Simulation summary

Hg6Se3TeS2 [P2, No. 3] by r2SCAN -> conventional cell volume 329.7 Å³, number of formula units Z 1
lithium strontium orthosilicate [P3_121, No. 152] by r2SCAN -> unit cell volume 270.7 Å³, number of atoms in the cell 24
Ag2PdO2 (silver palladium oxide) [Immm, No. 71] by r2SCAN -> unit-cell volume (Z = 2) 136.4 Å³
intermetallic ZrAu2In [Pmmm, No. 47] by HSE06 -> unit cell volume 79.09 Å³, number of formula units Z 1
Hf2TaW2C5 (hafnium tantalum tungsten carbide) [C2/m, No. 12] by rev-vdW-DF2 -> volume of the unit cell 222.9 Å³, number of atoms in the cell 20
Zr3S2Se4 [P-3m1, No. 164] by r2SCAN+D3(BJ) -> volume of the unit cell (Z = 1) 221.2 Å³, volume per atom 24.57 Å³
intermetallic ScTiRu [P-62m, No. 189] by PET-OMat-S (machine-learned potential) -> unit cell volume (Z = 3) 161.9 Å³
CdBe3Te4 (cadmium beryllium telluride) [P-43m, No. 215] by SevenNet-l3i5 (machine-learned potential) -> unit-cell volume 209.8 Å³, number of formula units Z 1
SiSn [P3m1] by MACE-MPA-0 (machine-learned potential) -> unit cell volume 164.0 Å³, number of formula units Z 3
Ga2SbP [P-4m2, No. 115] by HSE06 -> unit-cell volume 97.64 Å³, number of formula units Z 1, volume per atom 24.41 Å³
RuCrP2 (ruthenium chromium phosphide) [Pmc2_1, No. 26] by PBEsol -> cell volume V 98.96 Å³, number of atoms in the cell 8, volume per atom 12.37 Å³
intermetallic NbNi3 [Pmmn, No. 59] by r2SCAN -> volume of the unit cell 96.30 Å³, number of formula units Z 2, volume per atom 12.04 Å³
Sb2TeS5 [Cmcm, No. 63] by HSE06+D3 -> cell volume 909.8 Å³, number of formula units Z 4, volume per atom 28.43 Å³
Cd2PdCuP2 [P-6m2] by MACE-MPA-0 (machine-learned potential) -> conventional cell volume (6 atoms) 108.6 Å³, volume per atom 18.10 Å³
intermetallic TiPdAl [P6_3/mmc, No. 194] by HSE12 -> unit cell volume 90.58 Å³, number of formula units Z 2
copper(I) phosphide [P-3m1, No. 164] by SevenNet-l3i5 (machine-learned potential) -> cell volume V 102.0 Å³, number of formula units Z 2